First-principles data

r²SCAN+U run on hexagonal NiMgO3 in P6_3/mmc finished: magnetic moment per formula unit = 0.00 μB
r²SCAN+rVV10 run on trigonal CuTe in P3m1 finished: total spin moment = 0.00 μB per formula unit
r²SCAN+rVV10 run on hexagonal GaTeCl in P6_3mc finished: net moment = 0.00 μB/formula unit
DFT-r2SCAN run on hexagonal GaPd3 in P6_3/mmc finished: total magnetic moment = 0.00 μB per formula unit
HISS run on half-Heusler PtTbSb (remark: other calculations of this phase find no net moment) finished: total magnetic moment = 6.0 μB per formula unit
DFT-r2SCAN run on tetragonal Hg2Mg2Li in P4/mbm finished: net magnetic moment = 0.00 μB/formula unit
LDA (VWN) run on trigonal AlErSi2 in P-3m1 (remark: another spin order may be lower) finished: total magnetic moment per formula unit = 2.35 μB
DFT-r2SCAN run on Sr2CdAs2 in Cmc21 finished: total magnetic moment per formula unit = 0.00 μB
r²SCAN+rVV10 run on tetragonal HfCrN2 in I4_1/amd finished: magnetic moment per formula unit = 2.80 μB
DFT-r2SCAN run on La3PdN in Pnma finished: total spin moment = 0.00 μB/formula unit
DFT-r2SCAN run on monoclinic Co2Zr6N in P2_1/c finished: total magnetization per formula unit = 0.00 Bohr magnetons
DFT-r2SCAN run on hexagonal CuScSi in P6_3/mmc finished: net moment per formula unit = 0.00 μB